CrHI4 (#15); r²SCAN+U+rVV10; volume of the unit cell (24 atoms) 878.2 Å³
Cs4Ge11Si12 (#223); r²SCAN+rVV10; conventional cell volume 1213 Å³; number of atoms in the cell 54
La2Pt4AuGa3 (#115); r²SCAN; volume of the unit cell (Z = 1) 197.6 Å³; volume per atom 19.76 Å³
pseudocubic Si3P4 (#215); r²SCAN; unit cell volume (Z = 1) 130.8 Å³; volume per atom 18.68 Å³
KDySe2 (#166); HSE; cell volume (hexagonal axes, Z = 3) 349.2 Å³
TiSe3 (P21/m); HSE06+D3(BJ); conventional cell volume 160.6 Å³; number of atoms in the cell 8; volume per atom 20.07 Å³
LiLaZnAs2 (#156); r²SCAN+rVV10; cell volume V (5 atoms) 109.5 Å³
C14H14N4O6 (#2); r²SCAN+rVV10; cell volume V (38 atoms) 325.3 Å³; volume per atom 8.561 Å³